First-principles data

CaCuSbTe3 (space group P21/m, #11)
functional: DFT-PBEsol
volume of the unit cell (Z = 2): 339.6 Å³

Sc4O4I3Br (space group Cm)
functional: MACE-MPA-0+D3(BJ) (machine-learned potential)
unit cell volume: 506.6 Å³
number of formula units Z: 2
volume per atom: 21.11 Å³

Al2AsGaSb2 (space group Cm, #8)
functional: DFT-PBEsol
unit cell volume: 321.0 Å³
number of formula units Z: 2

Al4LaTi (space group P6/mmm, #191)
functional: DFT-PBEsol
cell volume V: 117.9 Å³
number of formula units Z: 1

Pt2SnVSe6 (space group P-1)
functional: r²SCAN+rVV10
cell volume (Z = 2): 429.0 Å³
volume per atom: 21.45 Å³

Be2CdSe2Te2Zn (space group Cm, #8)
functional: revPBE+D3
conventional cell volume: 375.0 Å³
number of formula units Z: 2

Zr4PtIn2Ga (space group I4/mmm)
functional: DFT-r2SCAN
cell volume V: 645.7 Å³
number of formula units Z: 4

wurtzite InN
functional: DFT-r2SCAN
unit cell volume: 62.56 Å³
number of atoms in the cell: 4
volume per atom: 15.64 Å³